First-principles data

SnTe2Se6 (space group C2/m) by r2SCAN + spin-orbit coupling => spin-orbit-induced spin splitting in the valence band 0.00 meV, valence-band spin-splitting coefficient α 0.00 eV Å, conduction-electron spin splitting 0.00 meV, k-linear conduction-band spin-splitting coefficient 0.00 eV Å
rhombohedral sodium hexafluoroarsenate by r2SCAN + spin-orbit coupling => spin-orbit-induced spin splitting in the valence band 0.00 meV, valence-band spin-splitting coefficient α 0.00 eV Å, conduction-electron spin splitting 0.00 meV, k-linear conduction-band spin-splitting coefficient 0.00 eV Å
ordered RbLiPS3 (space group C2/m) by r2SCAN + spin-orbit coupling => spin-orbit-induced spin splitting in the valence band 0.00 meV, valence-band spin-splitting coefficient α 0.00 eV Å, conduction-electron spin splitting 0.00 meV, k-linear conduction-band spin-splitting coefficient 0.00 eV Å
BaGaH5 (space group P21) by r2SCAN + spin-orbit coupling => spin-orbit-induced spin splitting in the valence band 0.00 meV, valence-band spin-splitting coefficient α 0.08 eV Å, conduction-electron spin splitting 0.00 meV
Ca4Bi6O13 (space group Amm2) by r2SCAN + spin-orbit coupling => spin-orbit-induced spin splitting in the valence band 0.00 meV, valence-band spin-splitting coefficient α 0.09 eV Å, conduction-electron spin splitting 22 meV, k-linear conduction-band spin-splitting coefficient 0.86 eV Å
Bi7Ta3O18 (space group P1) by r2SCAN + spin-orbit coupling => spin-orbit-induced spin splitting in the valence band 9 meV, valence-band spin-splitting coefficient α 0.06 eV Å, conduction-electron spin splitting 21 meV, k-linear conduction-band spin-splitting coefficient 0.18 eV Å
YAgBi2S5 (space group Cmc2_1) by r2SCAN + spin-orbit coupling => spin-orbit-induced spin splitting in the valence band 0.00 meV, conduction-electron spin splitting 8 meV, k-linear conduction-band spin-splitting coefficient 0.26 eV Å
Cs2YAcS4 (space group P2/m) by r2SCAN + spin-orbit coupling => spin-orbit-induced spin splitting in the valence band 0.00 meV, valence-band spin-splitting coefficient α 0.00 eV Å, conduction-electron spin splitting 0.00 meV, k-linear conduction-band spin-splitting coefficient 0.00 eV Å
Tl2Ti(IO3)6 (space group R-3) by r2SCAN + spin-orbit coupling => spin-orbit-induced spin splitting in the valence band 0.00 meV, valence-band spin-splitting coefficient α 0.00 eV Å, conduction-electron spin splitting 0.00 meV, k-linear conduction-band spin-splitting coefficient 0.00 eV Å
BaGe2F6 (space group C2/c) by r2SCAN + spin-orbit coupling => spin-orbit-induced spin splitting in the valence band 0.00 meV, valence-band spin-splitting coefficient α 0.00 eV Å, conduction-electron spin splitting 0.00 meV, k-linear conduction-band spin-splitting coefficient 0.00 eV Å
TlOF (space group Pnma) by r2SCAN + spin-orbit coupling => spin-orbit-induced spin splitting in the valence band 0.00 meV, valence-band spin-splitting coefficient α 0.00 eV Å, conduction-electron spin splitting 0.00 meV, k-linear conduction-band spin-splitting coefficient 0.00 eV Å
SrIBr2 (space group C2/m) by r2SCAN + spin-orbit coupling => spin-orbit-induced spin splitting in the valence band 0.00 meV, valence-band spin-splitting coefficient α 0.00 eV Å, conduction-electron spin splitting 0.00 meV, k-linear conduction-band spin-splitting coefficient 0.00 eV Å
lithium tartrate (space group Cc) by r2SCAN + spin-orbit coupling => spin-orbit-induced spin splitting in the valence band 2 meV, conduction-electron spin splitting 0.00 meV
BiMgTi(PO4)3 (space group R3c) by r2SCAN + spin-orbit coupling => spin-orbit-induced spin splitting in the valence band 6 meV, valence-band spin-splitting coefficient α 0.09 eV Å, conduction-electron spin splitting 2 meV
aluminum phosphite (space group P6_3/m) by r2SCAN + spin-orbit coupling => spin-orbit-induced spin splitting in the valence band 0.00 meV, valence-band spin-splitting coefficient α 0.00 eV Å, conduction-electron spin splitting 0.00 meV, k-linear conduction-band spin-splitting coefficient 0.00 eV Å
Rb2SrP4O12 (space group I-4) by r2SCAN + spin-orbit coupling => spin-orbit-induced spin splitting in the valence band 13 meV, conduction-electron spin splitting 0.00 meV
C16H9N3O2S2 (space group P21) by r2SCAN + spin-orbit coupling => spin-orbit-induced spin splitting in the valence band 0.00 meV, conduction-electron spin splitting 0.00 meV
C4H5N3 (space group C2/c) by r2SCAN + spin-orbit coupling => spin-orbit-induced spin splitting in the valence band 0.00 meV, valence-band spin-splitting coefficient α 0.00 eV Å, conduction-electron spin splitting 0.00 meV, k-linear conduction-band spin-splitting coefficient 0.00 eV Å
C19H20INO3 (space group P1) by r2SCAN + spin-orbit coupling => spin-orbit-induced spin splitting in the valence band 0.00 meV, conduction-electron spin splitting 0.00 meV
RbAgTeCl6 (space group P312) by r2SCAN + spin-orbit coupling => spin-orbit-induced spin splitting in the valence band 28 meV, valence-band spin-splitting coefficient α 0.14 eV Å, conduction-electron spin splitting 220 meV
TiSnSe3 (space group Pnma) by r2SCAN + spin-orbit coupling => spin-orbit-induced spin splitting in the valence band 0.00 meV, valence-band spin-splitting coefficient α 0.00 eV Å, conduction-electron spin splitting 0.00 meV, k-linear conduction-band spin-splitting coefficient 0.00 eV Å
Hg2Pt3O8 (space group R-3m) by r2SCAN + spin-orbit coupling => spin-orbit-induced spin splitting in the valence band 0.00 meV, valence-band spin-splitting coefficient α 0.00 eV Å, conduction-electron spin splitting 0.00 meV, k-linear conduction-band spin-splitting coefficient 0.00 eV Å
IrSb2 (space group P2_1/c) by r2SCAN + spin-orbit coupling => spin-orbit-induced spin splitting in the valence band 0.00 meV, valence-band spin-splitting coefficient α 0.00 eV Å, conduction-electron spin splitting 0.00 meV, k-linear conduction-band spin-splitting coefficient 0.00 eV Å
BiAsO3 (space group P2_1/c) by r2SCAN + spin-orbit coupling => spin-orbit-induced spin splitting in the valence band 0.00 meV, valence-band spin-splitting coefficient α 0.00 eV Å, conduction-electron spin splitting 0.00 meV, k-linear conduction-band spin-splitting coefficient 0.00 eV Å
sodium hexafluoroindate (space group R-3) by r2SCAN + spin-orbit coupling => spin-orbit-induced spin splitting in the valence band 0.00 meV, valence-band spin-splitting coefficient α 0.00 eV Å, conduction-electron spin splitting 0.00 meV, k-linear conduction-band spin-splitting coefficient 0.00 eV Å
KRhO2 (space group P6_3/mmc) by r2SCAN + spin-orbit coupling => spin-orbit-induced spin splitting in the valence band 0.00 meV, valence-band spin-splitting coefficient α 0.00 eV Å, conduction-electron spin splitting 0.00 meV, k-linear conduction-band spin-splitting coefficient 0.00 eV Å
C6H12N5NaO5 (space group P-1) by r2SCAN + spin-orbit coupling => spin-orbit-induced spin splitting in the valence band 0.00 meV, valence-band spin-splitting coefficient α 0.00 eV Å, conduction-electron spin splitting 0.00 meV, k-linear conduction-band spin-splitting coefficient 0.00 eV Å
La2TeO5 (space group P2_1/c) by r2SCAN + spin-orbit coupling => spin-orbit-induced spin splitting in the valence band 0.00 meV, valence-band spin-splitting coefficient α 0.00 eV Å, conduction-electron spin splitting 0.00 meV, k-linear conduction-band spin-splitting coefficient 0.00 eV Å
RbSn2(PO4)3 (space group R-3) by r2SCAN + spin-orbit coupling => spin-orbit-induced spin splitting in the valence band 0.00 meV, valence-band spin-splitting coefficient α 0.00 eV Å, conduction-electron spin splitting 0.00 meV, k-linear conduction-band spin-splitting coefficient 0.00 eV Å
Fr3Sn2Br7 (space group I4/mmm) by r2SCAN + spin-orbit coupling => spin-orbit-induced spin splitting in the valence band 0.00 meV, valence-band spin-splitting coefficient α 0.00 eV Å, conduction-electron spin splitting 0.00 meV, k-linear conduction-band spin-splitting coefficient 0.00 eV Å
BiRhO3 (space group Pnma) by r2SCAN + spin-orbit coupling => spin-orbit-induced spin splitting in the valence band 0.00 meV, valence-band spin-splitting coefficient α 0.00 eV Å, conduction-electron spin splitting 0.00 meV, k-linear conduction-band spin-splitting coefficient 0.00 eV Å
ZnAl2Te2Se2 (space group C2) by r2SCAN + spin-orbit coupling => spin-orbit-induced spin splitting in the valence band 0.00 meV, valence-band spin-splitting coefficient α 0.11 eV Å, conduction-electron spin splitting 6 meV, k-linear conduction-band spin-splitting coefficient 0.23 eV Å